Within r²SCAN, one silicon and one zinc atom with their lattice sites swapped in Zn₂Si₂As₃P [C2] (charge: 0) is found to have a close anti-site pair energy of 1.17 eV.
One aluminum and one tungsten atom with their lattice sites swapped in WAl₅ [P6₃22] (charge: 0) was studied in r²SCAN, where its close anti-site pair energy equals 2.36 eV.
Within r²SCAN, one scandium and one titanium atom with their lattice sites swapped in Sc₅TiCu₆ [Immm] (charge: 0) is found to have a close anti-site pair energy of -0.05 eV.
C and N on each other's sites in Ti3C2N [Immm] (charge: 0) was studied in r²SCAN, where its close anti-site pair energy equals 0.06 eV.
B and Mn on each other's sites in MnB4 [Pnnm] (charge: 0) was studied in r²SCAN (remark: ends as another defect, in which an exchanged atom lies far from the site that it was given), where its close anti-site pair energy equals 5.06 eV.
One molybdenum and one silicon atom with their lattice sites swapped in tetragonal pentamolybdenum trisilicide [I4/mcm] (charge: 0) was studied in r²SCAN, where its close anti-site pair energy equals 2.45 eV.
Within r²SCAN, one bismuth and one lanthanum atom with their lattice sites swapped in LaBiO₄ [C2/c] (charge: 0) is found to have a close anti-site pair energy of 1.90 eV.
Within r²SCAN, one barium and one niobium atom with their lattice sites swapped in barium metaniobate [Pbam] (charge: 0) (remark: ends as another defect, in which an exchanged atom lies far from the site that it was given) is found to have a close anti-site pair energy of 5.51 eV.
One cadmium and one zinc atom with their lattice sites swapped in CdZn₂S₃ [Cc] (charge: 0) was studied in r²SCAN, where its close anti-site pair energy equals 0.05 eV.
Within r²SCAN+rVV10, one calcium and one antimony atom with their lattice sites swapped in CaSb₂F₈ [C2/m] (charge: 0) is found to have a close anti-site pair energy of 1.05 eV.
One cobalt and one manganese atom with their lattice sites swapped in TiNiSi-type MnCoSi (charge: 0) was studied in r²SCAN, where its close anti-site pair energy equals 1.38 eV.
One aluminum and one gallium atom with their lattice sites swapped in Co₅GaAl₂B₂ [P4/mbm] (charge: 0) was studied in r²SCAN, where its close anti-site pair energy equals 0.62 eV.
Ba and Nb on each other's sites in BaNb7O9 [P4/mmm] (charge: 0) was studied in r²SCAN (remark: ends as another defect, in which an exchanged atom lies far from the site that it was given), where its close anti-site pair energy equals 7.27 eV.
Within r²SCAN+rVV10, one magnesium and one zinc atom with their lattice sites swapped in MgZnTeSe [R3m] (charge: 0) is found to have a close anti-site pair energy of 0.35 eV.
One manganese and one titanium atom with their lattice sites swapped in Ti₄Mn₂N [Fd3̄m] (charge: 0) was studied in r²SCAN, where its close anti-site pair energy equals 0.77 eV.
Al and Pd on each other's sites in Pd8Al21 [I41/a] (charge: 0) was studied in r²SCAN, where its close anti-site pair energy equals 0.87 eV.